First-principles data

1. InAlS3 (C2/m): r2SCAN+D3(BJ) unit-cell volume (Z = 4) 462.9 Å³
2. CuAu-ordered CuInS2 (P-4m2): r2SCAN meta-GGA unit-cell volume 84.88 Å³, number of formula units Z 1, volume per atom 21.22 Å³
3. Ta3RuVN5 (P3m1): r2SCAN+SOC volume of the unit cell 103.2 Å³, number of atoms in the cell 10
4. Mg2PbS3 (P-3m1): PET-OMAD-S (machine-learned potential) cell volume V 120.3 Å³, number of atoms in the cell 6, volume per atom 20.05 Å³
5. NaLiCa2F6 (R3): r2SCAN meta-GGA unit cell volume (hexagonal axes) 398.7 Å³, number of formula units Z 3
6. Ti2TaNbC3 (R3m): r2SCAN meta-GGA unit cell volume (hexagonal axes) 250.5 Å³, number of atoms in the cell 21
7. Zn2SiO4 (I-42d): HSE06 hybrid DFT unit cell volume 319.8 Å³, number of atoms in the cell 28
8. Zn2HgN6F6 (C2/m): vdW-DF-C09 conventional cell volume (Z = 2) 426.6 Å³